Simulation summary

La2RuSn2 intermetallic (C2/m, no. 12), 119Sn Mössbauer spectroscopy | DFT-r2SCAN | average isomer shift relative to CaSnO3 or SnO2: 1.86 mm/s
Na5GaSn2 intermetallic (P2_1/m, no. 11), 119Sn Mössbauer spectroscopy | DFT-r2SCAN | average isomer shift relative to CaSnO3 or SnO2: 2.04 mm/s
Sr3AlSn3 (C2/m), 119Sn Mössbauer spectrum | DFT-r2SCAN | average isomer shift relative to CaSnO3 or SnO2: 1.99 mm/s
Pd15Sn4Sb (P4/mmm), 119Sn Mössbauer spectrum | DFT-r2SCAN | average isomer shift relative to CaSnO3 or SnO2: 1.70 mm/s
CoSn4Bi intermetallic (C2/c, no. 15), 119Sn Mössbauer spectroscopy | DFT-r2SCAN | average isomer shift relative to CaSnO3 or SnO2: 2.59 mm/s
Y2Cu3Sn6 intermetallic (I4mm, no. 107), 119Sn Mössbauer spectroscopy | DFT-r2SCAN | average isomer shift relative to CaSnO3 or SnO2: 2.02 mm/s
MgSn intermetallic (Pmmn, no. 59), 119Sn Mössbauer spectroscopy | DFT-r2SCAN | average isomer shift relative to CaSnO3 or SnO2: 2.40 mm/s
Ba2CuZn3Sn4 intermetallic (P-4m2, no. 115), 119Sn Mössbauer spectroscopy | DFT-r2SCAN | average isomer shift relative to CaSnO3 or SnO2: 2.07 mm/s
Mg11Ni4Sn9 intermetallic (Cmmm, no. 65), 119Sn Mössbauer spectroscopy | DFT-r2SCAN | average isomer shift relative to CaSnO3 or SnO2: 2.14 mm/s
AgSn2(PO4)3 (R-3), 119Sn Mössbauer spectrum | DFT-r2SCAN | average isomer shift relative to CaSnO3 or SnO2: -0.31 mm/s
LaPdSn4 intermetallic (Cmcm, no. 63), 119Sn Mössbauer spectroscopy | DFT-r2SCAN | average isomer shift relative to CaSnO3 or SnO2: 2.26 mm/s
SmRh2Sn4 intermetallic (Pnma, no. 62), 119Sn Mössbauer spectroscopy | DFT-r2SCAN | average isomer shift relative to CaSnO3 or SnO2: 1.84 mm/s
La3Ni2Sn4 intermetallic (C2/m, no. 12), 119Sn Mössbauer spectroscopy | DFT-r2SCAN | average isomer shift relative to CaSnO3 or SnO2: 1.86 mm/s
Sr2CuGa3Sn4 intermetallic (P-4m2, no. 115), 119Sn Mössbauer spectroscopy | DFT-r2SCAN | average isomer shift relative to CaSnO3 or SnO2: 2.13 mm/s